Simulation summary

compound	symmetry	functional	result
Hg2ZnTe3	Imm2	GGA-PBE	unit cell volume 407.9 Å³; number of formula units Z 2
Li$_{2}$NiMoO$_{4}$	P2/c	r2SCAN+U	unit cell volume 150.4 Å³; number of atoms in the cell 16
Ca$_{2}$InGaN$_{2}$	P4mm	DFT-LDA	volume of the unit cell 97.30 Å³; number of atoms in the cell 6
Co$_{3}$Cu$_{3}$Sn$_{2}$	Pmm2	GGA-PBEsol	unit cell volume (Z = 1) 103.5 Å³
InSc$_{3}$Al$_{2}$N$_{6}$	P3m1	GGA-PBEsol	cell volume V 158.2 Å³; number of atoms in the cell 12; volume per atom 13.18 Å³
TiSi$_{4}$C$_{5}$	R3m	DFT-LDA	unit cell volume (hexagonal axes, 30 atoms) 319.6 Å³
TiMoC	P3m1	GGA-PBEsol	volume of the conventional unit cell (Z = 1) 36.92 Å³
Rb$_{2}$MgO$_{2}$	Ibam	BEEF-vdW	unit cell volume 408.2 Å³; number of formula units Z 4; volume per atom 20.41 Å³